Simulation summary

When Hg2SnSiBi4 (#82) is calculated with HSEsol+SOC, the calculated band gap Eg is 0.00 eV.